Computed values

Task: estimate the revTPSS result for O8 Rb2 Se2 Sn1 (space group R-3m).
Answer: unit cell volume (hexagonal axes, 39 atoms) 639.3 Å³

Q: What does r2SCAN give for Cu1 P4 Sc2 Zr2 (space group P-6m2)?
A: The unit cell volume (9 atoms) is 158.2 Å³.

Task: estimate the LDA result for As1 Ga5 P2 Sb2 (space group R3m).
Answer: unit cell volume (hexagonal axes) 701.0 Å³ and number of atoms in the cell 30

Q: What does r2SCAN give for LiAg2IrF6 (space group R-3)?
A: The unit cell volume (hexagonal axes) is 364.8 Å³ and the number of atoms in the cell is 30.

Task: estimate the PBEsol result for Ba2YTaO6 (space group I4/m).
Answer: unit cell volume (20 atoms) 296.0 Å³

Q: What does rigid-ion Morse (force field) give for Ge1 O16 Si4 Sn2 Zr1 (space group Fmmm)?
A: The unit cell volume (96 atoms) is 958.1 Å³.

Task: estimate the r2SCAN result for Mo1 Nb4 V1 (space group P-3m1).
Answer: unit cell volume 100.7 Å³, number of formula units Z 1 and volume per atom 16.79 Å³

Q: What does r2SCAN+rVV10 give for Al1 Ca2 Cu1 (space group Fm-3m)?
A: The unit cell volume (16 atoms) is 382.6 Å³.

Q: What does optB88-vdW give for Hf1 S6 Ta1 Zr1 (space group R3)?
A: The unit cell volume (hexagonal axes) is 582.8 Å³, the number of formula units Z is 3 and the volume per atom is 21.58 Å³.

Q: What does PBE give for hexagonal WC (space group P-6m2)?
A: The unit cell volume is 20.85 Å³ and the number of atoms in the cell is 2.

Task: estimate the PBEsol result for Hg2Mn2SeTe3 (space group P3m1).
Answer: unit cell volume (8 atoms) 248.5 Å³

Task: estimate the PBEsol result for Co7 In1 (space group Fm-3m).
Answer: unit cell volume (32 atoms) 367.3 Å³ and volume per atom 11.48 Å³

Q: What does r2SCAN give for Li1 Sn1 (space group Pmma)?
A: The unit cell volume is 82.32 Å³ and the number of formula units Z is 2.

Q: What does PET-MAD-S 1.6 (machine-learned potential) give for cubic AlAs?
A: The unit cell volume is 183.4 Å³ and the number of formula units Z is 4.

Task: estimate the PBEsol result for Ca1 Mo2 O5 (space group P2$_{1}$/m) (remark: doubtful: it relaxed to a cell whose proportions differ from the given one's by over 8%).
Answer: unit cell volume 203.8 Å³ and number of formula units Z 2

Task: estimate the PBEsol result for B3 W2 (space group Imm2).
Answer: unit cell volume 96.32 Å³, number of atoms in the cell 10 and volume per atom 9.632 Å³

Task: estimate the MACE-MPA-0 (machine-learned potential) result for Al2 Cu1 Rh1 (space group P4mm).
Answer: unit cell volume (Z = 1) 55.84 Å³

Task: estimate the SOGGA result for Fe7InN2 (space group P4/mmm).
Answer: unit cell volume (Z = 1) 105.4 Å³ and volume per atom 10.54 Å³

Q: What does r2SCAN give for Cs2 Hg1 Sn1 (space group P1)?
A: The unit cell volume is 579.5 Å³, the number of formula units Z is 3 and the volume per atom is 48.29 Å³.

Q: What does r2SCAN give for Pd1 Ta1 (space group P4/nmm)?
A: The unit cell volume is 65.56 Å³ and the number of atoms in the cell is 4.

Task: estimate the PET-OMat-S (machine-learned potential) result for Se2 Tl1 Yb1 (space group P6$_{3}$/mmc).
Answer: unit cell volume 229.4 Å³ and number of formula units Z 2

Q: What does r2SCAN give for Al1 Ti1 W2 (space group Imm2)?
A: The unit cell volume is 126.6 Å³ and the number of formula units Z is 2.

Q: What does PET-MAD-S 1.6 (machine-learned potential) give for B1 In3 N4 (space group P-43m)?
A: The unit cell volume (8 atoms) is 99.29 Å³.

Q: What does SevenNet-0 (machine-learned potential) give for Nb1 O6 Sn1 Sr2 (space group P4/mmm)?
A: The unit cell volume (10 atoms) is 139.5 Å³.